Simulation summary

FeCo2Ni (space group I-4m2), -0.8% biaxial strain in the (001) plane by r²SCAN -> mean biaxial stress (tension positive) -1.229 GPa